Computed values

1. SrTlAlTeSe3 in Aem2: DFT-r2SCAN (remark: doubtful) hole mass (harmonic mean over directions) 0.948 m_e
2. SrAg2SiSSe3 in P1: DFT-r2SCAN hole mass (harmonic mean over directions) 0.367 m_e
3. MgBeMn2Te4 in Cm, +4.5% [010] uniaxial strain: DFT-HSE06 hole mass (harmonic mean over directions) 0.523 m_e, largest spin moment on one atom 4.498 μB
4. C8H12O4 in P-1, at p = 6 GPa: TASK (remark: doubtful) hole mass (harmonic mean over directions) 1.975 m_e
5. Be2Ge2P3Sb in C2: TASK hole mass (harmonic mean over directions) 0.210 m_e
6. AgZnAlS3 in Cm: r2SCAN+D4 hole mass (harmonic mean over directions) 1.263 m_e
7. CsK2Au3 in P4/mmm: DFT-r2SCAN (remark: doubtful: the gap is so narrow that the bands may be inverted) hole mass (harmonic mean over directions) 0.153 m_e
8. Rb2KTlCl4 in P2/m: revTPSS (remark: doubtful) hole mass (harmonic mean over directions) 1.922 m_e
9. Ge2O3 in R-3, free-standing 2D crystal, 2 ML: rev-vdW-DF2 hole mass (harmonic mean over directions) 1.723 m_e
10. CaGa2S4 in I422: DFT-r2SCAN hole mass (harmonic mean over directions) 0.780 m_e
11. GaSe2 in P1: SCAN (remark: doubtful) hole mass (harmonic mean over directions) 1.203 m_e
12. K3NaNb4O12 in Im-3m, -2.4% biaxial strain in the (111) plane: DFT-r2SCAN (remark: doubtful) hole mass (harmonic mean over directions) 1.476 m_e